Computed values

Formula  Symmetry  Theory  Remark  Result
Cu3Al2RhO6  C2/m  PBEsol  -  cell volume 249.5 Å³; number of formula units Z 2
Fe3Co5  Pmm2  EAM (force field)  -  conventional cell volume 90.27 Å³; number of atoms in the cell 8
InGaAl2P4  Pmm2  MS1  -  unit cell volume 174.5 Å³; number of formula units Z 1; volume per atom 21.81 Å³
Mn7O12  C2/m  PBE  -  cell volume V 418.4 Å³; number of formula units Z 2
GaAl2As3  I-4m2  rev-vdW-DF2  -  cell volume (Z = 2) 283.5 Å³; volume per atom 23.63 Å³
cubic cesium silver indium chloride  -  PBE  -  unit cell volume 1213 Å³; number of atoms in the cell 40
perovskite Na2TiTeO6  -  r2SCANh  -  cell volume V (20 atoms) 215.6 Å³; volume per atom 10.78 Å³
NaBa3Cl7  P63  r2SCAN+rVV10  -  volume of the conventional unit cell 653.0 Å³; number of formula units Z 2; volume per atom 29.68 Å³
V6PdAs  Pm-3  r2SCAN  -  unit cell volume 107.7 Å³; number of formula units Z 1
Al3GaGeAs2Se  Cm  HSE06  -  volume of the conventional unit cell (Z = 2) 374.7 Å³; volume per atom 23.42 Å³
trigonal selenium  P3121  r2SCAN  -  cell volume V 85.89 Å³; number of atoms in the cell 3
GaAlP2  Pmn21  r2SCAN  -  unit cell volume 163.1 Å³; number of formula units Z 2; volume per atom 20.38 Å³
Y3Rh2In3  P-62m  r2SCAN  -  cell volume V (Z = 1) 182.2 Å³
NaAcPH  P4/nmm  mBEEF  -  unit-cell volume (8 atoms) 166.1 Å³
Sr5Se4Te  I4/m  PET-OMat-S (machine-learned potential)  -  conventional cell volume 653.4 Å³; number of formula units Z 2
Sc2HfFe5Co  R-3m  r2SCAN  -  unit cell volume (hexagonal axes) 782.5 Å³; number of atoms in the cell 54
Al3AuO6  P-1  MACE-MPA-0 (machine-learned potential)  -  volume of the conventional unit cell 104.5 Å³; number of atoms in the cell 10
InGa2P3  I-4m2  r2SCAN  -  volume of the conventional unit cell 263.6 Å³; number of formula units Z 2; volume per atom 21.97 Å³
antifluorite lithium telluride  -  PBEsol  -  cell volume V (Z = 4) 267.6 Å³
MnP-type tungsten phosphide  -  PET-OMAD-S (machine-learned potential)  -  conventional cell volume (8 atoms) 114.4 Å³
Na3BiO4  P2/c  HSE06  -  unit-cell volume (16 atoms) 208.5 Å³; volume per atom 13.03 Å³
Sr3InRhO6  R-3c  r2SCAN  -  conventional cell volume (hexagonal axes) 917.4 Å³; number of formula units Z 6
BaNiZnAl2  I4mm  PBEsol  -  cell volume (10 atoms) 202.2 Å³
AgCuAl2  P-6m2  EAM (force field)  doubtful: it relaxed to a cell whose proportions differ from the given one's by over 8%  unit cell volume 62.45 Å³; number of atoms in the cell 4